Computed values

Task: estimate the r2SCAN+rVV10 result for amorphous Zr79Hf21 oxide (remark: a learned potential made the glass; this method failed its lab check; its conductivities tend to be low).
Answer: Allen–Feldman thermal conductivity κ$_{AF}$ at T = 600 K 1.14 W/m-K

Task: estimate the r2SCAN+rVV10 result for amorphous Al63P30Si7 oxide (remark: a learned potential made the glass; this method failed its lab check; its conductivities tend to be low).
Answer: Allen–Feldman thermal conductivity κ$_{AF}$ at T = 100 K 0.452 W/m-K, Allen–Feldman thermal conductivity κ$_{AF}$ at T = 150 K 0.667 W/m-K, Allen–Feldman thermal conductivity κ$_{AF}$ at T = 200 K 0.826 W/m-K, Allen–Feldman thermal conductivity κ$_{AF}$ at T = 250 K 0.942 W/m-K, Allen–Feldman thermal conductivity κ$_{AF}$ at T = 400 K 1.14 W/m-K and Allen–Feldman thermal conductivity κ$_{AF}$ at T = 500 K 1.21 W/m-K

Task: estimate the r2SCAN+rVV10 result for amorphous Si$_{0.79}$Al$_{0.21}$O$_{0.421}$N$_{0.983}$ (remark: a learned potential made the glass; this method failed its lab check; its conductivities tend to be low).
Answer: Allen–Feldman thermal conductivity κ$_{AF}$ at T = 600 K 1.62 W/m-K

Q: What does r2SCAN+rVV10 give for amorphous Sb18Te52Se30 (remark: a learned potential made the glass; this method failed its lab check; its conductivities tend to be low)?
A: The Allen–Feldman thermal conductivity κ$_{AF}$ at T = 600 K is 0.154 W/m-K.

Q: What does r2SCAN+rVV10 give for amorphous Si$_{0.39}$Y$_{0.36}$Al$_{0.25}$O$_{1.233}$N$_{0.308}$ (remark: a learned potential made the glass; this method failed its lab check; its conductivities tend to be low)?
A: The Allen–Feldman thermal conductivity κ$_{AF}$ at T = 600 K is 1.03 W/m-K.

Q: What does r2SCAN+rVV10 give for amorphous Si$_{0.86}$Zr$_{0.14}$O$_{0.687}$N$_{0.875}$ (remark: a learned potential made the glass; this method failed its lab check; its conductivities tend to be low)?
A: The Allen–Feldman thermal conductivity κ$_{AF}$ at T = 600 K is 1.27 W/m-K.

Q: What does r2SCAN+rVV10 give for amorphous (SiO$_2$)$_{0.73}$(GeO$_2$)$_{0.27}$ (remark: a learned potential made the glass; the cells have voids; this method failed its lab check; its conductivities tend to be low)?
A: The Allen–Feldman thermal conductivity κ$_{AF}$ at T = 100 K is 0.433 W/m-K, the Allen–Feldman thermal conductivity κ$_{AF}$ at T = 150 K is 0.573 W/m-K, the Allen–Feldman thermal conductivity κ$_{AF}$ at T = 200 K is 0.664 W/m-K, the Allen–Feldman thermal conductivity κ$_{AF}$ at T = 250 K is 0.728 W/m-K, the Allen–Feldman thermal conductivity κ$_{AF}$ at T = 400 K is 0.840 W/m-K and the Allen–Feldman thermal conductivity κ$_{AF}$ at T = 500 K is 0.881 W/m-K.

Q: What does r2SCAN+rVV10 give for amorphous Al72Si28 oxynitride with 40% N (remark: a learned potential made the glass; this method failed its lab check; its conductivities tend to be low)?
A: The Allen–Feldman thermal conductivity κ$_{AF}$ at T = 100 K is 0.535 W/m-K, the Allen–Feldman thermal conductivity κ$_{AF}$ at T = 150 K is 0.856 W/m-K, the Allen–Feldman thermal conductivity κ$_{AF}$ at T = 200 K is 1.10 W/m-K, the Allen–Feldman thermal conductivity κ$_{AF}$ at T = 250 K is 1.28 W/m-K, the Allen–Feldman thermal conductivity κ$_{AF}$ at T = 400 K is 1.59 W/m-K and the Allen–Feldman thermal conductivity κ$_{AF}$ at T = 500 K is 1.69 W/m-K.

Task: estimate the r2SCAN+rVV10 result for amorphous Ga$_{20}$Ge$_{50}$S$_{30}$ (at.%) (remark: a learned potential made the glass; this method failed its lab check; its conductivities tend to be low).
Answer: Allen–Feldman thermal conductivity κ$_{AF}$ at T = 600 K 0.348 W/m-K

Q: What does r2SCAN+rVV10 give for amorphous Hf39Al34Si27 oxide (remark: a learned potential made the glass; this method failed its lab check; its conductivities tend to be low)?
A: The Allen–Feldman thermal conductivity κ$_{AF}$ at T = 100 K is 0.351 W/m-K, the Allen–Feldman thermal conductivity κ$_{AF}$ at T = 150 K is 0.504 W/m-K, the Allen–Feldman thermal conductivity κ$_{AF}$ at T = 200 K is 0.622 W/m-K, the Allen–Feldman thermal conductivity κ$_{AF}$ at T = 250 K is 0.710 W/m-K, the Allen–Feldman thermal conductivity κ$_{AF}$ at T = 400 K is 0.863 W/m-K and the Allen–Feldman thermal conductivity κ$_{AF}$ at T = 500 K is 0.915 W/m-K.

Task: estimate the r2SCAN+rVV10 result for amorphous (Ta$_2$O$_5$)$_{0.94}$(Al$_2$O$_3$)$_{0.06}$ (remark: a learned potential made the glass; this method failed its lab check; its conductivities tend to be low).
Answer: Allen–Feldman thermal conductivity κ$_{AF}$ at T = 600 K 0.820 W/m-K

Task: estimate the r2SCAN+rVV10 result for amorphous (Nb$_2$O$_5$)$_{0.62}$(Bi$_2$O$_3$)$_{0.38}$ (remark: a learned potential made the glass; this method failed its lab check; its conductivities tend to be low).
Answer: Allen–Feldman thermal conductivity κ$_{AF}$ at T = 600 K 0.774 W/m-K

Task: estimate the r2SCAN+rVV10 result for amorphous (Al$_2$O$_3$)$_{0.79}$(Nb$_2$O$_5$)$_{0.21}$ (remark: a learned potential made the glass; this method failed its lab check; its conductivities tend to be low).
Answer: Allen–Feldman thermal conductivity κ$_{AF}$ at T = 600 K 1.56 W/m-K

Q: What does r2SCAN+rVV10 give for amorphous Si$_{34}$C$_{66}$ (at.%, 2.610 g/cm3) (remark: a learned potential made the glass; this method failed its lab check; its conductivities tend to be low)?
A: The Allen–Feldman thermal conductivity κ$_{AF}$ at T = 100 K is 0.453 W/m-K, the Allen–Feldman thermal conductivity κ$_{AF}$ at T = 150 K is 0.720 W/m-K, the Allen–Feldman thermal conductivity κ$_{AF}$ at T = 200 K is 0.913 W/m-K, the Allen–Feldman thermal conductivity κ$_{AF}$ at T = 250 K is 1.05 W/m-K, the Allen–Feldman thermal conductivity κ$_{AF}$ at T = 400 K is 1.26 W/m-K and the Allen–Feldman thermal conductivity κ$_{AF}$ at T = 500 K is 1.32 W/m-K.

Q: What does r2SCAN+rVV10 give for amorphous Ga$_5$Ge$_{10}$Se$_{85}$ (remark: a learned potential made the glass; this method failed its lab check; its conductivities tend to be low)?
A: The Allen–Feldman thermal conductivity κ$_{AF}$ at T = 100 K is 0.123 W/m-K, the Allen–Feldman thermal conductivity κ$_{AF}$ at T = 150 K is 0.129 W/m-K, the Allen–Feldman thermal conductivity κ$_{AF}$ at T = 200 K is 0.131 W/m-K, the Allen–Feldman thermal conductivity κ$_{AF}$ at T = 250 K is 0.133 W/m-K, the Allen–Feldman thermal conductivity κ$_{AF}$ at T = 400 K is 0.134 W/m-K and the Allen–Feldman thermal conductivity κ$_{AF}$ at T = 500 K is 0.135 W/m-K.

Task: estimate the r2SCAN+rVV10 result for amorphous (Al$_2$O$_3$)$_{0.37}$(BaO)$_{0.342}$(SiO$_2$)$_{0.219}$(SrO)$_{0.068}$ (remark: a learned potential made the glass; this method failed its lab check; its conductivities tend to be low).
Answer: Allen–Feldman thermal conductivity κ$_{AF}$ at T = 100 K 0.349 W/m-K, Allen–Feldman thermal conductivity κ$_{AF}$ at T = 150 K 0.481 W/m-K, Allen–Feldman thermal conductivity κ$_{AF}$ at T = 200 K 0.574 W/m-K, Allen–Feldman thermal conductivity κ$_{AF}$ at T = 250 K 0.640 W/m-K, Allen–Feldman thermal conductivity κ$_{AF}$ at T = 400 K 0.749 W/m-K and Allen–Feldman thermal conductivity κ$_{AF}$ at T = 500 K 0.785 W/m-K

Q: What does r2SCAN+rVV10 give for amorphous Hf75Sr25 oxide (remark: a learned potential made the glass; this method failed its lab check; its conductivities tend to be low)?
A: The Allen–Feldman thermal conductivity κ$_{AF}$ at T = 600 K is 0.863 W/m-K.

Task: estimate the r2SCAN+rVV10 result for amorphous Si$_{0.68}$Al$_{0.32}$O$_{0.439}$N$_{0.934}$ (remark: a learned potential made the glass; this method failed its lab check; its conductivities tend to be low).
Answer: Allen–Feldman thermal conductivity κ$_{AF}$ at T = 600 K 1.64 W/m-K

Task: estimate the r2SCAN+rVV10 result for amorphous C55Si27N11H7 at 2.098 g/cm³ (remark: a learned potential made the glass; this method failed its lab check; its conductivities tend to be low).
Answer: Allen–Feldman thermal conductivity κ$_{AF}$ at T = 100 K 0.391 W/m-K, Allen–Feldman thermal conductivity κ$_{AF}$ at T = 150 K 0.598 W/m-K, Allen–Feldman thermal conductivity κ$_{AF}$ at T = 200 K 0.750 W/m-K, Allen–Feldman thermal conductivity κ$_{AF}$ at T = 250 K 0.858 W/m-K, Allen–Feldman thermal conductivity κ$_{AF}$ at T = 400 K 1.04 W/m-K and Allen–Feldman thermal conductivity κ$_{AF}$ at T = 500 K 1.10 W/m-K

Task: estimate the r2SCAN+rVV10 result for amorphous Si$_{0.89}$Zr$_{0.11}$O$_{0.348}$N$_{1.101}$ (remark: a learned potential made the glass; this method failed its lab check; its conductivities tend to be low).
Answer: Allen–Feldman thermal conductivity κ$_{AF}$ at T = 100 K 0.427 W/m-K, Allen–Feldman thermal conductivity κ$_{AF}$ at T = 150 K 0.682 W/m-K, Allen–Feldman thermal conductivity κ$_{AF}$ at T = 200 K 0.881 W/m-K, Allen–Feldman thermal conductivity κ$_{AF}$ at T = 250 K 1.03 W/m-K, Allen–Feldman thermal conductivity κ$_{AF}$ at T = 400 K 1.31 W/m-K and Allen–Feldman thermal conductivity κ$_{AF}$ at T = 500 K 1.40 W/m-K

Q: What does r2SCAN+rVV10 give for amorphous Ge$_{32}$Sb$_{27}$Te$_{41}$ (remark: a learned potential made the glass; this method failed its lab check; its conductivities tend to be low)?
A: The Allen–Feldman thermal conductivity κ$_{AF}$ at T = 600 K is 0.154 W/m-K.

Task: estimate the r2SCAN+rVV10 result for amorphous Si$_{0.68}$Ca$_{0.25}$Zr$_{0.07}$O$_{1.622}$N$_{0.085}$ (remark: a learned potential made the glass; this method failed its lab check; its conductivities tend to be low).
Answer: Allen–Feldman thermal conductivity κ$_{AF}$ at T = 600 K 0.940 W/m-K

Q: What does r2SCAN+rVV10 give for amorphous Sb$_{42}$Te$_{58}$ (remark: a learned potential made the glass; this method failed its lab check; its conductivities tend to be low)?
A: The Allen–Feldman thermal conductivity κ$_{AF}$ at T = 600 K is 0.165 W/m-K.

Task: estimate the r2SCAN+rVV10 result for amorphous Hf$_{0.87}$Zr$_{0.13}$O$_{1.825}$N$_{0.117}$ (remark: a learned potential made the glass; this method failed its lab check; its conductivities tend to be low).
Answer: Allen–Feldman thermal conductivity κ$_{AF}$ at T = 100 K 0.406 W/m-K, Allen–Feldman thermal conductivity κ$_{AF}$ at T = 150 K 0.562 W/m-K, Allen–Feldman thermal conductivity κ$_{AF}$ at T = 200 K 0.683 W/m-K, Allen–Feldman thermal conductivity κ$_{AF}$ at T = 250 K 0.772 W/m-K, Allen–Feldman thermal conductivity κ$_{AF}$ at T = 400 K 0.917 W/m-K and Allen–Feldman thermal conductivity κ$_{AF}$ at T = 500 K 0.962 W/m-K

Q: What does r2SCAN+rVV10 give for amorphous B$_{51}$C$_{14}$N$_{35}$ (2.341 g/cm3) (remark: a learned potential made the glass; this method failed its lab check; its conductivities tend to be low)?
A: The Allen–Feldman thermal conductivity κ$_{AF}$ at T = 100 K is 0.430 W/m-K, the Allen–Feldman thermal conductivity κ$_{AF}$ at T = 150 K is 0.769 W/m-K, the Allen–Feldman thermal conductivity κ$_{AF}$ at T = 200 K is 1.11 W/m-K, the Allen–Feldman thermal conductivity κ$_{AF}$ at T = 250 K is 1.42 W/m-K, the Allen–Feldman thermal conductivity κ$_{AF}$ at T = 400 K is 2.07 W/m-K and the Allen–Feldman thermal conductivity κ$_{AF}$ at T = 500 K is 2.34 W/m-K.

Q: What does r2SCAN+rVV10 give for amorphous (SiO$_2$)$_{0.919}$(P$_2$O$_5$)$_{0.081}$ (remark: a learned potential made the glass; the cells have voids; this method failed its lab check; its conductivities tend to be low)?
A: The Allen–Feldman thermal conductivity κ$_{AF}$ at T = 600 K is 1.09 W/m-K.

Q: What does r2SCAN+rVV10 give for amorphous (SiO$_2$)$_{0.94}$(ZnO)$_{0.06}$ (remark: a learned potential made the glass; the cells have voids; this method failed its lab check; its conductivities tend to be low)?
A: The Allen–Feldman thermal conductivity κ$_{AF}$ at T = 600 K is 1.08 W/m-K.

Q: What does r2SCAN+rVV10 give for amorphous Si95Al5 oxynitride with 50% N (remark: a learned potential made the glass; this method failed its lab check; its conductivities tend to be low)?
A: The Allen–Feldman thermal conductivity κ$_{AF}$ at T = 600 K is 1.48 W/m-K.

Q: What does r2SCAN+rVV10 give for amorphous Ge$_{18}$Sb$_{19}$Te$_{63}$ (remark: a learned potential made the glass; this method failed its lab check; its conductivities tend to be low)?
A: The Allen–Feldman thermal conductivity κ$_{AF}$ at T = 600 K is 0.153 W/m-K.

Task: estimate the r2SCAN+rVV10 result for amorphous Si61Ca39 oxide (remark: a learned potential made the glass; this method failed its lab check; its conductivities tend to be low).
Answer: Allen–Feldman thermal conductivity κ$_{AF}$ at T = 600 K 0.987 W/m-K